Crystal, Symmetry, Case, Functional, Remark, Result
CaBi2HfO6, R3, -, hybrid DFT (HSE06), -, atomic volume 15.3 Å^3/atom
Nb1 O4 V1, C2/m, T = 600 K, r²SCAN+U, -, size of cubic forces relative to harmonic forces in per cent for classical thermal motion 21; four-phonon share of heat-carrying phonon scattering in per cent 9; coherence contribution to lattice thermal conductivity in percent 11
K4 O12 Pu3 Tl1, Fmmm, -, DFT (r2SCAN), -, E_hull 41 meV atom⁻¹; E_coh 4.82 eV per atom; ρ 6.45 g/cm^3; formation energy with SOC -2.414 eV per atom
BaAgSi3, I4mm, -, OFR2, -, atomic volume 20.5 Å^3/atom
Co1 Fe2 N1 Ni1, P4/mmm, -, DFT (r2SCAN), -, closest Ni–N contact distance 1.83 angstrom; closest Fe–N contact distance 1.90 angstrom; closest Fe–Co contact distance 2.64 angstrom
Ag1 Ba2 Ga3 Pt4, P-4m2, -, DFT (r2SCAN), -, Bader partial charge averaged over Ba sites 1.32 e; Bader partial charge averaged over Pt sites -1.03 e; Bader partial charge averaged over Ag sites -0.04 e; Bader partial charge averaged over Ga sites 0.50 e
C18H14Cl2N2Zn, P-1, -, r²SCAN+rVV10, -, Bader partial charge averaged over N sites -1.35 e; Bader partial charge averaged over H sites 0.09 e; Bader partial charge averaged over Zn sites 1.19 e; Bader partial charge averaged over C sites 0.09 e; Bader partial charge averaged over Cl sites -0.69 e
Co2 Ga2 Sn1(01-11), P-3m1, "outermost layer Ga, subsurface Co", DFT (r2SCAN), -, specific surface energy 1.06 J m⁻²
6H-SiC(0001)/Sc3RuC4 interface, -, -, DFT (r2SCAN), -, interface energy E_int 1.58 J m⁻²
alpha-cobalt dicyanamide(010), -, "outermost layer N, subsurface 2 C, from the bulk band edges", hybrid DFT (HSE06), -, surface ionization potential 7.59 eV
Sr2ZnBiSb, Cmc21, -, r²SCAN+rVV10, -, electron effective mass 0.23 m₀
MgZnIn4O8, R3m, -, r²SCAN+D3(BJ)-ATM, -, electron effective mass 0.23 m₀
Ir1 O6 Pb1 Pd1, P-31c, -, DFT (r2SCAN), -, maximum sphere-projected spin moment 0.92 μB
In3 O7 V1, R3m, -, hybrid DFT (HSE06), -, atomic volume 14.8 Å^3/atom
In2 N4 Sc1 Y1, I4/mmm, P = 4 GPa, hybrid DFT (HSE06), -, softest optical mode frequency at q = 0 (negative if unstable) 131.2 1/cm
Al3 Sn1 Y4, Pmm2, -, DFT (r2SCAN), -, atomic volume 26.0 Å^3/atom
Y3Cu2Si4, C2/m, -, DFT (r2SCAN), -, Y 4d PDOS per atom integrated over occupied states 2.2; DOS-weighted average of E − EF over occupied Y 4d states -2.47 eV; Cu 3d PDOS per atom integrated over occupied states 9.7; DOS-weighted average of E − EF over occupied Cu 3d states -3.79 eV; Si 3p PDOS per atom integrated over occupied states 3.2; DOS-weighted average of E − EF over occupied Si 3p states -3.19 eV
Br6 In2 La1 Na1, R3, -, WC, doubtful: it includes the strain energy of another functional's geometry, formation energy -1.44 eV per atom
As1 Li1 Sn1, R-3m, (10-10)-plane biaxial strain: -3%, LAK, -, atomic volume 23.3 Å^3/atom
Al1 As2 In2 N1, P3m1, lattice parameters set to In2AlNSb2 values, PET-MAD-S 1.6 (machine-learned potential), without LO-TO splitting, top zone-centre optical mode 616 1/cm
Co2 In1 Nb1, P4/mmm, -, DFT (r2SCAN), -, In 5p PDOS per atom integrated over occupied states 2.5; DOS-weighted average of E − EF over occupied In 5p states -3.93 eV
Ca6 Cd2 N1, Fm-3m, (111)-plane biaxial strain: -1%, PBEsol+D3(BJ), -, DOS within ~0.2 eV of EF 0.837 states/eV per atom
TiHSeBr, R3m, -, r²SCAN+rVV10 shifted to the HSE06 gap, -, static index of refraction (electronic only) 3.04; ε_inf 9.24; 589 nm refractive index 3.86; optical anisotropy Δn in the long-wavelength limit 0.396; birefringence at a wavelength of 589 nm 0.935; lowest photon energy with direct absorption coefficient α_dir ≥ 1 μm⁻¹ 2.16 eV
Ba1 Bi2 La1 S6(011), P2_1/c, "outermost layer S, subsurface S and Bi, from the bulk band edges", hybrid DFT (HSE06), -, CBM depth below vacuum 3.42 eV